| compound | space group | method | result |
|---|---|---|---|
| Ga2SeS | P-3m1 | r2SCAN+rVV10 | elastic constant (C11) 113 GPa; elastic constant (C12) 29.9 GPa; elastic constant (C13) 10.1 GPa; elastic constant (C33) 36.1 GPa; elastic constant (C44) 9.6 GPa; elastic constant (C14) 0.0 GPa |
| CuLa2Zn2 | C2/m, no. 12 | r²SCAN | elastic constant (C44) 22.6 GPa; elastic constant (C55) 10.9 GPa; elastic constant (C66) 11.9 GPa; elastic constant (C15) 0.1 GPa; elastic constant (C25) 3.2 GPa; elastic constant (C35) -6.4 GPa |
| In5La4Pt2 | P2/m, no. 10 | r²SCAN | elastic constant (C46) 1.7 GPa |
| delafossite CoO2Pd | R-3m, no. 166 | r2SCAN+U | elastic constant (C11) 350 GPa; elastic constant (C12) 129 GPa; elastic constant (C13) 134 GPa; elastic constant (C33) 617 GPa; elastic constant (C44) 60.5 GPa; elastic constant (C14) -4.8 GPa |